Simulation summary

compound & space group & system & functional & remark & result \\
\hline
Ga5As3Se3 & Pmm2, orthorhombic & Mg-for-Ga substitution (Mg_Ga), 2g site at (0, 0.34, 0.01) & r2SCAN+rVV10 with HSE06 band edges & further charges may be stable & zero phonon line (electron capture at charge 0) 0.93 eV; relaxation energy (electron capture at charge 0) 0.34 eV; mean phonon energy (electron capture at charge 0) 23 meV; lower bound on the Huang Rhys factor (electron capture at charge 0) 15.3; classical barrier to nonradiative capture (electron capture at charge 0) 0.25 eV; emission peak if radiative (electron capture at charge 0) 0.58 eV \\
Nb2C & Pnma & holes & r2SCAN+SOC & The undoped crystal's own electrons and holes change the coefficient by 10 μV/K or more up to 10²¹ per cm³ at 300 K, up to 10²¹ at 600 K and up to 10²¹ at 900 K, and the second set's often at heavier doping and lower temperature too. Those values, of which some even have their sign reversed, hang on the overlap, and on giving electrons and holes the same relaxation time. r2SCAN can close a real gap & Seebeck coefficient at 600 K (doping 1e+18 per cm³) -45 μV/K; Seebeck coefficient at 600 K (doping 1e+19 per cm³) -45 μV/K; Seebeck coefficient at 600 K (doping 1e+20 per cm³) -44 μV/K; Seebeck coefficient at 600 K (doping 1e+21 per cm³) -29 μV/K \\
DyPt2Ge2 & P4/nmm & - & DFT (r2SCAN) & - & absorption of a small sphere in water (400 to 700 nm) 21 μm²/μm³; absorption of a small sphere in water (700 to 1350 nm) 6.6 μm²/μm³ \\
OsYbB2 & Pnma, orthorhombic & - & DFT (r2SCAN) & - & log moment slope with log volume 5.26; hydrostatic bulk modulus 211 GPa \\